## Na₂Mg(SO₃)₂·2H₂O (P1̄)
HSE06+D3 results
net magnetic moment: 0.00 μB/formula unit

## Cu3Au3Sn4Si6P12 (R3m)
HSE06 results
net moment: 0.00 μB per formula unit